DFT results

Q: What does r2SCAN give for LaIrAl₄ [Pmma, orthorhombic]?
A: The permittivity at 633 nm (ε1) is 4.4 and the permittivity at 633 nm (ε2) is 29.

Task: estimate the r2SCAN result for BaSrIn₂Sn₂ [P6₃/mmc, hexagonal].
Answer: permittivity at 633 nm (ε1) 11 and permittivity at 633 nm (ε2) 21

Q: What does r2SCAN give for MgRuAl₄ [Pmma, orthorhombic]?
A: The permittivity at 633 nm (ε1) is 12 and the permittivity at 633 nm (ε2) is 31.

Q: What does r2SCAN give for Au8In2Al [C2/m]?
A: The permittivity at 633 nm (ε1) is -19 and the permittivity at 633 nm (ε2) is 12.

Task: estimate the r2SCAN result for La4ZnIn3 [P4/mmm].
Answer: permittivity at 633 nm (ε1) -1.2 and permittivity at 633 nm (ε2) 25

Task: estimate the r2SCAN result for Ba₆Ag₅ [Immm, orthorhombic].
Answer: permittivity at 633 nm (ε1) 0.41 and permittivity at 633 nm (ε2) 3.3

Q: What does r2SCAN give for La3Rh2Zn9 [Immm]?
A: The permittivity at 633 nm (ε1) is -8.7 and the permittivity at 633 nm (ε2) is 15.

Task: estimate the r2SCAN result for TaMo3 [P21/m].
Answer: permittivity at 633 nm (ε1) -1.5 and permittivity at 633 nm (ε2) 28

Q: What does r2SCAN give for Ba6Au5P [Immm]?
A: The permittivity at 633 nm (ε1) is -2.0 and the permittivity at 633 nm (ε2) is 9.5.

Task: estimate the r2SCAN result for Pd₃PtAl₃Si [R3, rhombohedral].
Answer: permittivity at 633 nm (ε1) 3.5 and permittivity at 633 nm (ε2) 19

Q: What does r2SCAN give for Pd₈SnSb₂ [C2/m, monoclinic]?
A: The permittivity at 633 nm (ε1) is -5.7 and the permittivity at 633 nm (ε2) is 18.

Q: What does r2SCAN give for Ta3Ru4Ga [P4/mmm]?
A: The permittivity at 633 nm (ε1) is 16 and the permittivity at 633 nm (ε2) is 24.